First-principles data

| crystal | symmetry | case | theory | remark | result | measured |
|---|---|---|---|---|---|---|
| Sc5Mg2Pt2In | P4/mbm, No. 127 | - | DFT (r2SCAN) | - | energy above hull 65 meV/atom; cohesive energy 4.42 eV/atom; states at Fermi level 0.73 per eV per atom; unenhanced Sommerfeld coefficient 17.2 mJ/(mol K²); density 5.74 g/cm³; formation energy with spin-orbit coupling -0.682 eV/atom | - |
| Sc4CoAg | F-43m, No. 216 | - | DFT (r2SCAN) | - | energy above hull 13 meV/atom; cohesive energy 4.15 eV/atom; states at Fermi level 1.11 per eV per atom; unenhanced Sommerfeld coefficient 15.66 mJ/(mol K²); density 4.84 g/cm³ | - |
| Am5Tc2O12 | C2/m, No. 12 | - | DFT (r2SCAN) | - | energy above hull 2 meV/atom; cohesive energy 5.83 eV/atom; states at Fermi level 0.41 per eV per atom; unenhanced Sommerfeld coefficient 18.1 mJ/(mol K²); density 10.04 g/cm³; formation energy with spin-orbit coupling -2.830 eV/atom | - |
| HfRhPdAg | Pmmm, No. 47 | - | PBEsol+DMFT | - | electronic heat capacity coefficient γ 1.220 mJ/(mol K²) | - |
| AlB2-type TiB2 | - | - | r2SCAN with the coupling to phonons | - | Sommerfeld coefficient γ in r2SCAN, with any correction for spin-orbit coupling 1.06 mJ/(mol K²) | Sommerfeld coefficient 1.401 mJ/(mol K²) |
| NbCo3Si4 | R3, No. 146 | - | PBEsol+DMFT | - | electronic heat capacity coefficient γ 18.728 mJ/(mol K²) | - |
| Sr4CaGe3 | I4/mcm, No. 140 | - | DFT (r2SCAN) | - | energy above hull 12 meV/atom; cohesive energy 3.30 eV/atom; states at Fermi level 0.10 per eV per atom; unenhanced Sommerfeld coefficient 2.00 mJ/(mol K²); density 3.96 g/cm³ | - |
| MoFeAs2 | Pmc2_1, No. 26 | - | DFT (r2SCAN) | - | energy above hull 70 meV/atom; cohesive energy 4.15 eV/atom; states at Fermi level 0.52 per eV per atom; unenhanced Sommerfeld coefficient 4.88 mJ/(mol K²); density 8.14 g/cm³ | - |
| amorphous Ni69La25P6 alloy (at.%) | - | - | DFT (r2SCAN) | a learned potential made the glass | states at Fermi level 0.69 per eV per atom; bare Sommerfeld coefficient 1.9 ×10⁻⁴ k_B/K per atom | - |
| SrRhTeO6 | P-31c, No. 163 | - | DFT (r2SCAN) | - | vibrational entropy (50 K) 13.5 J/(mol K); vibrational entropy (100 K) 45.9 J/(mol K); vibrational entropy (200 K) 114.3 J/(mol K); vibrational entropy (298 K) 173.7 J/(mol K); vibrational entropy (600 K) 306.9 J/(mol K); vibrational entropy (1000 K) 415.8 J/(mol K) | - |
| RbTl2IrBr8 | P2/m, No. 10 | - | r2SCAN+rVV10 | - | energy above hull 71 meV/atom; cohesive energy 2.85 eV/atom; states at Fermi level 0.48 per eV per atom; unenhanced Sommerfeld coefficient 13.7 mJ/(mol K²); density 5.81 g/cm³; formation energy with spin-orbit coupling -0.752 eV/atom | - |
| ZrCo3Al2 | P4/mmm, No. 123 | - | PBEsol+DMFT | - | electronic heat capacity coefficient γ 11.232 mJ/(mol K²) | - |
| LaAuSe | P4/nmm | - | r2SCAN+rVV10 | - | energy above hull 66 meV/atom; cohesive energy 5.16 eV/atom; states at Fermi level 0.16 per eV per atom; unenhanced Sommerfeld coefficient 1.17 mJ/(mol K²); density 9.07 g/cm³; formation energy with spin-orbit coupling -1.563 eV/atom | - |
| Ti2MoPd | Fm-3m, No. 225 | - | PET-OMAD-S (machine-learned potential) | - | lowest optical phonon at the zone centre (negative if imaginary) 188.3 cm⁻¹; mean linear thermal expansion coefficient at 300 K 8.886 10⁻⁶/K; mean Grüneisen parameter at 300 K 1.799; heat capacity at constant pressure at 300 K 94.20 J/(mol K); entropy at 298.15 K 118.12 J/(mol K) | - |
| Ba2Pd3InGa4 | P-4m2, No. 115 | - | DFT (r2SCAN) | - | energy above hull 66 meV/atom; cohesive energy 3.64 eV/atom; states at Fermi level 0.68 per eV per atom; unenhanced Sommerfeld coefficient 16.1 mJ/(mol K²); density 7.36 g/cm³ | - |
| AuAlTe2 | I-42d | element: Au | r2SCAN+rVV10, harmonic, at constant volume | - | harmonic heat capacity at 298 K by r2SCAN 94.4 J/(mol K) | - |
| Nb4SnB2P | P-6m2 | - | DFT (r2SCAN) | - | energy above hull 59 meV/atom; cohesive energy 6.31 eV/atom; states at Fermi level 0.37 per eV per atom; unenhanced Sommerfeld coefficient 7.04 mJ/(mol K²); density 7.36 g/cm³; formation energy with spin-orbit coupling -0.720 eV/atom | - |
| Sc6Co2Ni3Pt | I4mm | - | PBEsol+DMFT | - | electronic heat capacity coefficient γ 27.83 mJ/(mol K²) | - |
| ZrNbAl4 | F-43m, No. 216 | - | PBEsol+DMFT | - | electronic heat capacity coefficient γ 5.322 mJ/(mol K²) | - |
| PtTlH4 | C2/c | - | DFT (r2SCAN) | - | energy above hull 75 meV/atom; cohesive energy 2.84 eV/atom; states at Fermi level 0.04 per eV per atom; unenhanced Sommerfeld coefficient 0.60 mJ/(mol K²); density 7.92 g/cm³; formation energy with spin-orbit coupling 0.039 eV/atom | - |
| Ca2NiTiO6 | R-3 | - | r2SCAN+U | - | vibrational entropy (50 K) 8 J/(mol K); vibrational entropy (100 K) 38 J/(mol K); vibrational entropy (200 K) 116 J/(mol K); vibrational entropy (298 K) 184 J/(mol K); vibrational entropy (600 K) 335 J/(mol K); vibrational entropy (1000 K) 456 J/(mol K) | - |
| MgRhCo2C | P4/mmm, No. 123 | - | PBEsol+DMFT | - | electronic heat capacity coefficient γ 21.705 mJ/(mol K²) | - |
| AgPd2Sn4 | R-3m | - | PBEsol+DMFT | - | electronic heat capacity coefficient γ 6.097 mJ/(mol K²) | - |
| MgLaNiSi2 | I-4m2 | - | PBEsol+DMFT | - | electronic heat capacity coefficient γ 3.700 mJ/(mol K²) | - |
| MoAs | P-6m2, No. 187 | (11-20) surface plane, 6.6 Å slab | PBEsol+DMFT | - | electronic heat capacity coefficient γ 4.048 mJ/(mol K²) | - |
| V5CrRu6 | Cmmm, No. 65 | - | DFT (r2SCAN) | - | energy above hull 27 meV/atom; cohesive energy 5.65 eV/atom; states at Fermi level 0.83 per eV per atom; unenhanced Sommerfeld coefficient 23.5 mJ/(mol K²); density 9.40 g/cm³ | - |
| Ta4GeB | P4/mcc, No. 124 | - | DFT (r2SCAN) | - | energy above hull 25 meV/atom; cohesive energy 7.51 eV/atom; states at Fermi level 0.35 per eV per atom; unenhanced Sommerfeld coefficient 4.98 mJ/(mol K²); density 14.77 g/cm³; formation energy with spin-orbit coupling -0.533 eV/atom | - |
| SrGa2As2O7 | R32, No. 155 | element: O | r2SCAN, harmonic, at constant volume | - | harmonic heat capacity at 298 K by r2SCAN 229 J/(mol K) | - |
| CaMgAuGa | Cmc21 | - | DFT (r2SCAN) | - | energy above hull 49 meV/atom; cohesive energy 3.11 eV/atom; states at Fermi level 0.39 per eV per atom; unenhanced Sommerfeld coefficient 3.68 mJ/(mol K²); density 6.43 g/cm³; formation energy with spin-orbit coupling -0.613 eV/atom | - |
| Co2PdPt | Cmmm, No. 65 | - | DFT (r2SCAN) | - | energy above hull 53 meV/atom; cohesive energy 4.85 eV/atom; states at Fermi level 0.73 per eV per atom; unenhanced Sommerfeld coefficient 6.92 mJ/(mol K²); density 13.15 g/cm³; formation energy with spin-orbit coupling -0.042 eV/atom | - |
| CuS | R3m, No. 160 | - | PBEsol+DMFT | - | electronic heat capacity coefficient γ 3.320 mJ/(mol K²) | - |
| Cr2Co5NiS8 | I-4m2, No. 119 | - | PBEsol+DMFT | - | electronic heat capacity coefficient γ 56.32 mJ/(mol K²) | - |